PET-OMat-S (machine-learned potential) run on MgZn6O7 in R3m finished: volume of the conventional unit cell (hexagonal axes) = 519.6 Å³, number of formula units Z = 3
r2SCAN+rVV10 run on thallium zinc sulfide Tl2Zn3S4 in Ibam, #72 finished: volume of the conventional unit cell (36 atoms) = 805.7 Å³
DFT-r2SCAN run on zinc arsenate in P2_1/c, #14 finished: volume of the conventional unit cell (26 atoms) = 344.0 Å³, volume per atom = 13.23 Å³
DFT-r2SCAN run on Cu2MnTiS2Se2 in Fmm2, #42 (remark: not the ground state) finished: volume of the conventional unit cell (Z = 4) = 665.0 Å³
r2SCAN+rVV10 run on Ba3GeTe5 in Pnma, #62 finished: volume of the conventional unit cell (36 atoms) = 1352 Å³
DFT-PBE run on uranium nickel silicide UNi2Si2 in I4/mmm, #139 finished: volume of the conventional unit cell (Z = 2) = 148.8 Å³
r2SCAN+rVV10 run on Sn2PtSe6 in P-3m1 finished: volume of the conventional unit cell = 222.1 Å³, number of formula units Z = 1
DFT-HSE06 run on Li3HfTa2Ir3Ga2Si in Imm2 finished: volume of the conventional unit cell (24 atoms) = 343.9 Å³
DFT-r2SCAN run on scandium tungsten boride ScW2B4 in Immm, #71 finished: volume of the conventional unit cell = 139.7 Å³, number of formula units Z = 2, volume per atom = 9.980 Å³
DFT-r2SCAN run on Ge3SiO8 in C2/m, #12 finished: volume of the conventional unit cell (24 atoms) = 214.6 Å³
r2SCAN+rVV10 run on C11H11IN4O in P-1, #2 finished: volume of the conventional unit cell = 581.8 Å³, number of atoms in the cell = 56
PBE0 run on gamma-Si3N4 in Fd-3m finished: volume of the conventional unit cell (Z = 8) = 458.6 Å³, volume per atom = 8.190 Å³
AM05 run on intermetallic Ba3Y in Fm-3m, #225 finished: volume of the conventional unit cell (Z = 4) = 783.5 Å³
r2SCAN+rVV10 run on CBrAs in R3m finished: volume of the conventional unit cell (hexagonal axes) = 261.7 Å³, number of atoms in the cell = 9
DFT-r2SCAN run on La5Si2HI in I4/mcm, #140 finished: volume of the conventional unit cell (36 atoms) = 1005 Å³
DFT-r2SCAN run on Mn3O2F4 in P4_2/mnm, #136 finished: volume of the conventional unit cell (18 atoms) = 210.2 Å³, volume per atom = 11.68 Å³
r2SCAN+U run on magnesium nickel manganese oxide MgNiMnO4 in Imma, #74 finished: volume of the conventional unit cell = 287.0 Å³, number of formula units Z = 4, volume per atom = 10.25 Å³
r2SCAN+rVV10 run on C9S in C2/m, #12 finished: volume of the conventional unit cell = 415.2 Å³, number of atoms in the cell = 40, volume per atom = 10.38 Å³
DFT-PBEsol run on LiCu4PAs2 in P4/mmm, #123 finished: volume of the conventional unit cell (Z = 1) = 152.5 Å³, volume per atom = 19.07 Å³
DFT-r2SCAN run on iron niobium fluoride FeNbF6 in P-1, #2 finished: volume of the conventional unit cell (8 atoms) = 115.0 Å³
rev-vdW-DF2 run on spinel-type potassium tetracyanocadmate finished: volume of the conventional unit cell (Z = 8) = 2116 Å³, volume per atom = 24.05 Å³
RPBE run on rutile-type iron(II) fluoride finished: volume of the conventional unit cell = 78.96 Å³, number of formula units Z = 2, volume per atom = 13.16 Å³
GFN1-xTB (tight binding) run on Ti5CN4 in R-3m, #166 finished: volume of the conventional unit cell (hexagonal axes, 30 atoms) = 280.2 Å³
DFT-r2SCAN run on Mg2ScPO2 in I4/mmm finished: volume of the conventional unit cell (Z = 2) = 162.6 Å³, volume per atom = 13.55 Å³